Calculated properties

Within DFT-r2SCAN, 189Os Mössbauer spectroscopy of orthorhombic ScOsH5 [#63] is found to have an Os isomer shift relative to a ¹⁸⁹Ir source of 0.36 mm/s.
Within DFT-r2SCAN, 189Os Mössbauer spectroscopy of cubic Eu2OsH6 [#225] is found to have an Os isomer shift relative to a ¹⁸⁹Ir source of 0.21 mm/s and an Os quadrupole coupling constant of 0.00 mm/s.